Calculated properties

Crystal  Symmetry  Functional  Result
Al5InSb2As4  Pmm2  SevenNet-l3i5 (machine-learned potential)  unit-cell volume (Z = 1) 321.4 Å³; volume per atom 26.78 Å³
Sc2Sb2S3Te3  Cm  PET-OMat-S+D3(BJ) (machine-learned potential)  unit-cell volume 532.7 Å³; number of formula units Z 2
AlCu  Cm  r²SCAN  unit-cell volume (Z = 6) 158.2 Å³
NaBiSe2O8  C2/m  HSE06  unit-cell volume 391.0 Å³; number of formula units Z 2
Li3PS4  Pmn21  r2SCAN+rVV10  unit-cell volume (Z = 2) 309.6 Å³
ordered AlAs0.5Sb0.5  Fdd2  r²SCAN  unit-cell volume 832.1 Å³; number of atoms in the cell 32
MoW6Si14N28  R3  r2SCAN+rVV10  unit-cell volume (hexagonal axes, Z = 3) 1511 Å³
Pb5Se3Te2  Immm  r2SCAN+rVV10  unit-cell volume 620.6 Å³; number of formula units Z 2; volume per atom 31.03 Å³
CuAg2GeS4  I-4  r2SCAN+SOC  unit-cell volume 331.8 Å³; number of formula units Z 2
GaN  -  PBEsol  unit-cell volume 45.51 Å³; number of formula units Z 2
SrBaPBr  R3m  PBEsol+D3(BJ)  unit-cell volume (hexagonal axes) 379.4 Å³; number of atoms in the cell 12
tetragonal SrC2  I4/mmm  LDA  unit-cell volume (Z = 2) 107.2 Å³; volume per atom 17.86 Å³